First-principles data

tetragonal Rh<sub>2</sub>HfSn in I4/mmm by DFT (r2SCAN) → cell volume V (Z = 2) 133.4 Å³, volume per atom 16.68 Å³
tetragonal Pt<sub>8</sub>Ga in I4/mmm by DFT (r2SCAN) → cell volume V 272.2 Å³, number of formula units Z 2
monoclinic AgCd<sub>3</sub>InTeSe<sub>4</sub> in Cm by r²SCAN+rVV10 → cell volume V (20 atoms) 586.6 Å³
Ni5Ge3 in C2/c by DFT (r2SCAN) → cell volume V 387.5 Å³, number of atoms in the cell 32
orthorhombic SrGe<sub>2</sub>Se<sub>3</sub> in Immm by PET-OMAD-S (machine-learned potential) → cell volume V (12 atoms) 294.6 Å³
CoAg5 in P4/mmm by MACE-MPA-0 (machine-learned potential) → cell volume V 101.3 Å³, number of atoms in the cell 6, volume per atom 16.89 Å³
orthorhombic SrCaGa<sub>6</sub> in Imm2 by r²SCAN+rVV10 → cell volume V 681.3 Å³, number of formula units Z 4
Zr6MoWN12 in Cm by PET-MAD-S 1.6 (machine-learned potential) → cell volume V 495.5 Å³, number of atoms in the cell 40
monoclinic IrNiSi<sub>4</sub> in C2/m by PET-OMat-S (machine-learned potential) → cell volume V 174.2 Å³, number of atoms in the cell 12, volume per atom 14.52 Å³
orthorhombic Ni<sub>5</sub>Al<sub>3</sub> in Cmmm by DFT-PBE → cell volume V 187.7 Å³, number of atoms in the cell 16
orthorhombic BaNi<sub>2</sub>Ga<sub>2</sub> in Cmcm by r²SCAN+rVV10 → cell volume V 410.0 Å³, number of formula units Z 4, volume per atom 20.50 Å³
triclinic SiOCl<sub>2</sub> in P-1 by r²SCAN+rVV10 → cell volume V (Z = 6) 549.6 Å³
cubic SrTl in Pm-3m by vdW-DF-cx → cell volume V 65.79 Å³, number of formula units Z 1
orthorhombic ScIrGa<sub>2</sub> in Cmcm by r²SCAN+rVV10 → cell volume V 264.5 Å³, number of atoms in the cell 16
monoclinic ordered Mg<sub>0.5</sub>Cd<sub>0.25</sub>Zn<sub>0.25</sub>S in Pm by PET-OMAD-S (machine-learned potential) → cell volume V (8 atoms) 177.5 Å³
Fe2Cr5S8 in P-3m1 by DFT-PBE → cell volume V 234.1 Å³, number of formula units Z 1
orthorhombic BaCaZnS<sub>3</sub> in Cmcm by PET-OMat-S (machine-learned potential) → cell volume V 604.3 Å³, number of formula units Z 4
monoclinic C<sub>8</sub>H<sub>7</sub>BrO<sub>3</sub> in P2<sub>1</sub>/c by r²SCAN+rVV10 → cell volume V 779.8 Å³, number of formula units Z 4
rhombohedral AlSiS in R-3m by r²SCAN+D3(BJ) → cell volume V (hexagonal axes) 382.3 Å³, number of formula units Z 6
orthorhombic Sc<sub>6</sub>Ir<sub>3</sub>CuAg<sub>2</sub> in Immm by DFT (r2SCAN) → cell volume V 421.2 Å³, number of formula units Z 2, volume per atom 17.55 Å³
orthorhombic SrLaZnInSe<sub>5</sub> in Cmc2<sub>1</sub> by r²SCAN+rVV10 → cell volume V (36 atoms) 902.9 Å³
hexagonal Ru<sub>3</sub>Pd<sub>3</sub>Ge<sub>2</sub>Si in P-6 by PET-OMAD-S (machine-learned potential) → cell volume V 128.5 Å³, number of formula units Z 1, volume per atom 14.27 Å³
monoclinic ordered BiSbSe<sub>1.5</sub>Te<sub>1.5</sub> in Cm by SevenNet-0+D3(BJ) (machine-learned potential) → cell volume V (20 atoms) 596.6 Å³, volume per atom 29.83 Å³
brownmillerite dicalcium aluminate by hybrid DFT (HSE06) → cell volume V (36 atoms) 406.1 Å³